Computed values

crystal, symmetry, case, functional, remark, result
MgPd3Zn3, R-3m, -, r²SCAN, -, formation energy -0.52 eV per atom
Sc₄Si₃, I-43d, -, r²SCAN, -, sunlight absorbed by an opaque piece 47 %; daylight through a 10 nm film 27 %; mean interband ε2 from 800 to 2500 nm 33
NaFe(SeO3)2, Pnma, -, r²SCAN+U shifted to the HSE06 gap, -, refractive index at long wavelengths 1.95; electronic permittivity 3.79; refractive index at 589 nm 2.02; birefringence at long wavelengths 0.126; birefringence at 589 nm 0.144; Abbe number 17
La₁₀Sn₄N₃, I4/mmm, -, r²SCAN, -, unscreened plasma energy of free electrons 2.77 eV; least unscreened plasma energy over polarisations 1.60 eV; lowest plasmon 11.25 eV; sunlight absorbed by an opaque piece 53 %; daylight through a 10 nm film 33 %; width of hyperbolic range 0.00 eV
InGa₂NpCl₆, R3, -, r²SCAN+rVV10, -, effective density of valence states at 300 K 7.6e+20 per cm³; distance to the next valence band of its spin 0.10 eV; distance to the valence top of the other spin 1.00 eV
Tl₄ThTe₄, C2/m, calculated at 300 K, r²SCAN+rVV10, -, lattice thermal conductivity 0.44 W/(m K); isotopically pure lattice thermal conductivity 0.44 W/(m K); lattice thermal conductivity in 100 nm grains 0.37 W/(m K); lattice thermal diffusivity 0.39 mm²/s; isochoric heat capacity 1.13 MJ/(m³ K); heat capacity weighted anharmonic linewidth percent of frequency 5.5
SbAsSe3, Pnma, Se on Sb's site, r²SCAN+rVV10 with HSE06 band edges, -, zero phonon line (hole capture at charge 0) 0.55 eV; relaxation energy (hole capture at charge 0) 0.20 eV; mean phonon energy (hole capture at charge 0) 10 meV; lower bound on the Huang Rhys factor (hole capture at charge 0) 20.2; classical barrier to nonradiative capture (hole capture at charge 0) 0.14 eV; emission peak if radiative (hole capture at charge 0) 0.34 eV
Al₃Ga₂PAs₄, Imm2, at 1 GPa, PET-OMAD-S (machine-learned potential), -, lowest optical phonon at the zone centre (negative if imaginary) 61.55 cm⁻¹
Nb₂SiO₇, P4/mbm, -, r²SCAN+rVV10, -, density 4.43 g/cm³; energy above competing phases 254 meV/atom; cohesive energy 6.55 eV/atom
NaHf₂(AsO₄)₃, R-3c, Al_Hf center, HSE, further charges may be stable, transition level above valence band (0/-1) 0.92 eV; transition level below conduction band (0/-1) 5.27 eV
SrNi₂Pt₃, P6/mmm, -, r²SCAN+SOC, -, "orbital moments (spins along c, Ni) 0.021 μB"
CuAu-ordered GaAlN₂, -, under +3.38% shear between [100] and [001], GGA-PBEsol, -, lowest optical phonon at the zone centre (negative if imaginary) 251.4 cm⁻¹; mean lattice thermal conductivity at 300 K 130.2 W/(m K); lattice thermal conductivity across the c axis at 300 K 142.1 W/(m K); mean lattice thermal conductivity at 300 K with a single isotope of each element 138.6 W/(m K)
Cu₂Al₂TeS₃, C2, electron transport, HSE06+SOC, -, "highest power factor over relaxation time (with a coefficient of at least 100 microvolt per K, 300 K) 2.1 ×10¹⁰ W/(m K² s); highest power factor over relaxation time (with a coefficient of at least 100 microvolt per K, 600 K) 7.1 ×10¹⁰ W/(m K² s); highest power factor over relaxation time (with a coefficient of at least 100 microvolt per K, 900 K) 19 ×10¹⁰ W/(m K² s)"
Cs₂Ni₃Se₄, Fmmm, -, r²SCAN+rVV10, -, "rms displacement at 298 K (Cs, a) 0.126 Å; rms displacement at 298 K (Cs, b) 0.130 Å; rms displacement at 298 K (Cs, c) 0.151 Å; rms displacement at 298 K (Ni, a) 0.105 Å; rms displacement at 298 K (Ni, b) 0.104 Å; rms displacement at 298 K (Ni, c) 0.125 Å"
ScTiCo₂, Fm-3m, -, r²SCAN, -, bulk modulus 129 GPa
Am₂Ti₂O₇, Cmc2₁, -, r²SCAN, -, energy above hull 0.0 meV/atom; cohesive energy 6.44 eV/atom; density 8.58 g/cm³; formation energy with spin-orbit coupling -3.384 eV/atom